First-principles data

| Crystal | Symmetry | Functional | Remark | Result |
|---|---|---|---|---|
| AlGaSe2 | Cm, monoclinic | HSE06+D3 | - | unit cell volume (24 atoms) 606.8 Å³; volume per atom 25.28 Å³ |
| LiIn | Pm-3m | MACE-MPA-0 (machine-learned potential) | - | unit cell volume 39.08 Å³; number of atoms in the cell 2; volume per atom 19.54 Å³ |
| AgHgSBr | Pmma, orthorhombic | HSE06+D3 | - | unit cell volume 414.6 Å³; number of formula units Z 4 |
| Mg3HgO4 | P-6m2, hexagonal | r2SCAN-L | - | unit cell volume (8 atoms) 104.1 Å³ |
| Ti2GeN4 | Fd-3m, cubic | r2SCAN | - | unit cell volume (Z = 8) 586.9 Å³ |
| AgHg2AlTe4 | I-42m, tetragonal | r2SCAN+rVV10 | - | unit cell volume 518.6 Å³; number of formula units Z 2 |
| InGaP2 | Pmn21, orthorhombic | PBEsol | - | unit cell volume 180.8 Å³; number of formula units Z 2 |
| Hf2MoAu | Fm-3m, cubic | PBEsol+SOC | - | unit cell volume (Z = 4) 287.7 Å³ |
| Nb6MoRu | Pmmm, orthorhombic | r2SCAN | - | unit cell volume (Z = 1) 136.4 Å³; volume per atom 17.06 Å³ |
| NbO3 | P21/m, monoclinic | r2SCAN+D3(BJ) | - | unit cell volume (Z = 2) 81.20 Å³; volume per atom 10.15 Å³ |
| NiAuCu2 | R3m, rhombohedral | PET-OMat-S (machine-learned potential) | - | unit cell volume (hexagonal axes, Z = 3) 160.2 Å³ |
| Ag2Zn2SiO5 | P1, triclinic | r2SCAN | - | unit cell volume (Z = 8) 1018 Å³; volume per atom 12.73 Å³ |
| Cd4CrPaO8 | R3m, rhombohedral | r2SCAN+U | - | unit cell volume (hexagonal axes) 589.3 Å³; number of formula units Z 3 |
| Pd2Pt5Hg2Bi4Te2 | R-3m | r2SCAN | - | unit cell volume (hexagonal axes, 45 atoms) 1013 Å³; volume per atom 22.52 Å³ |
| TaNbN2 | Pmma, orthorhombic | PBE | - | unit cell volume 85.87 Å³; number of formula units Z 2; volume per atom 10.73 Å³ |
| SrIrCuZn | R3m, rhombohedral | PET-MAD-S 1.6 (machine-learned potential) | - | unit cell volume (hexagonal axes) 254.0 Å³; number of atoms in the cell 12 |
| GeBr3 | R-3 | HSE06+D3 | - | unit cell volume (hexagonal axes, 24 atoms) 926.4 Å³ |
| Sr2PbTiO6 | P4mm | SevenNet-0 (machine-learned potential) | doubtful: it relaxed to a cell whose proportions differ from the given one's by over 8% | unit cell volume 153.5 Å³; number of atoms in the cell 10 |
| Ce6Mg23Ge | Fm-3m | r2SCAN | - | unit cell volume (Z = 4) 3101 Å³ |
| Sr2CaRuO6 | I4/m, tetragonal | HSE12s | - | unit cell volume (Z = 2) 265.9 Å³ |
| Ag2CdSiSeTe3 | Cm, monoclinic | LDA | - | unit cell volume 457.0 Å³; number of formula units Z 2; volume per atom 28.56 Å³ |
| Rb2Cd2F4BrCl | I4mm, tetragonal | MACE-MPA-0+D3(BJ) (machine-learned potential) | - | unit cell volume 487.7 Å³; number of atoms in the cell 20 |
| SnSi2 | P3m1 | PBEsol | - | unit cell volume (Z = 4) 294.0 Å³ |
| HfPtPdCu | I-4m2, tetragonal | PBEsol | - | unit cell volume 120.8 Å³; number of formula units Z 2 |